DFT results

According to DFT-HSE06, chalcopyrite zinc silicon arsenide has a calculated minimum direct band gap of 1.75 eV. As measured, ZnSiAs2 (I-42d) has a smallest direct gap of 2.13 eV (chalcopyrite, 298 K).

According to DFT-r2SCAN, Al₃Ni₂Y [Cmcm, no. 63] has a principal EFG component Vzz at the Y site of -4.58 ×10²¹ V/m², an yttrium electric field gradient (EFG) asymmetry parameter of 0.31, a principal EFG component Vzz at the Ni site of -2.13 ×10²¹ V/m², a nickel electric field gradient (EFG) asymmetry parameter of 0.31, an absolute value of eQV_zz/h at the nickel nucleus of 8.33 MHz and a position of the highest-frequency peak in the nickel NQR spectrum of 4.23 MHz.

At the PBEsol+U+V (U and V by linear response) level, Ag₁₁O₂₆V₆ [P1̄, no. 2] (element: Ag) shows a maximum atomic moment m_max within PBEsol+U+V of 0.50 μB.

At the PBE+D3 level, cubic barium titanate shows a stiffness matrix element C33 of 302 GPa, a stiffness matrix element C44 of 124 GPa and a stiffness matrix element C66 of 124 GPa. In experiments on BaTiO3 (Pm-3m), the C44 is 119 GPa (cubic).

At the r2SCAN+U and PBEsol+U level, BeCe₃CrS₇ [P6₃, no. 173] shows a static dielectric constant ε0 of 17.9.

At the DFT-r2SCAN level, the (001) surface of Fe2AlB2 [Cmmm] (ending in AlB2 over 2 Fe and, on the other side, ending in 2 Fe over AlB2) shows an average surface formation energy of 3.22 J m⁻² and a mean surface stress (fxx + fyy)/2 (tension positive) of 0.8 N/m.

According to DFT-r2SCAN, Mg₄SrZn [Pmma, no. 51] has a principal EFG component Vzz at the Sr site of 3.20 ×10²¹ V/m², a strontium electric field gradient (EFG) asymmetry parameter of 0.24, an absolute value of eQV_zz/h at the strontium nucleus of 23.6 MHz, a position of the highest-frequency peak in the strontium NQR spectrum of 3.92 MHz, a principal EFG component Vzz at the Zn site of -1.69 ×10²¹ V/m² and a zinc electric field gradient (EFG) asymmetry parameter of 0.79.

At the DFT-r2SCAN level, AgGa5Al2 [P1] shows a resistivity–mean free path product along the worst axis of 12.4 ×10⁻¹⁶ Ω m².